compound  symmetry  theory  result
NaNbO2  P63/mmc  PBEsol  lowest optical-branch frequency at the BZ center (negative for an imaginary mode) 76.72 cm^-1; direction-averaged CLTE at 300 K 9.384 ppm/°C; in-plane (⊥ c) coefficient of linear thermal expansion at 300 K 6.555 ppm/°C; α_c at 300 K 15.04 ppm/°C; thermodynamic Grüneisen parameter γ_th at 300 K 1.475; C_P(T = 300 K) 77.80 J/(mol K)
HfRuPdSi2  I-4m2  PBEsol  lowest optical-branch frequency at the BZ center (negative for an imaginary mode) 93.99 cm^-1; direction-averaged CLTE at 300 K 8.322 ppm/°C; thermodynamic Grüneisen parameter γ_th at 300 K 2.054; C_P(T = 300 K) 113.05 J/(mol K); third-law entropy at 298.15 K 148.00 J/(mol K)
ilmenite NaSbO3  R-3  PET-OMAD-S (machine-learned potential)  lowest optical-branch frequency at the BZ center (negative for an imaginary mode) 145.7 cm^-1; direction-averaged CLTE at 300 K 15.12 ppm/°C; thermodynamic Grüneisen parameter γ_th at 300 K 1.215; C_P(T = 300 K) 98.55 J/(mol K); third-law entropy at 298.15 K 100.70 J/(mol K)
GaAlSb2  P-4m2  PBEsol  lowest optical-branch frequency at the BZ center (negative for an imaginary mode) 56.22 cm^-1; direction-averaged CLTE at 300 K 5.076 ppm/°C; thermodynamic Grüneisen parameter γ_th at 300 K 0.602; C_P(T = 300 K) 93.40 J/(mol K); third-law entropy at 298.15 K 144.36 J/(mol K)
AuCuAl2  P2/m  PBEsol  lowest optical-branch frequency at the BZ center (negative for an imaginary mode) 93.17 cm^-1; direction-averaged CLTE at 300 K 18.25 ppm/°C; thermodynamic Grüneisen parameter γ_th at 300 K 2.416; C_P(T = 300 K) 97.92 J/(mol K); third-law entropy at 298.15 K 140.40 J/(mol K)
half-Heusler ScPdSb  -  PBEsol  lowest optical-branch frequency at the BZ center (negative for an imaginary mode) 173.1 cm^-1; direction-averaged CLTE at 300 K 9.553 ppm/°C; thermodynamic Grüneisen parameter γ_th at 300 K 1.698; C_P(T = 300 K) 71.85 J/(mol K); third-law entropy at 298.15 K 100.83 J/(mol K)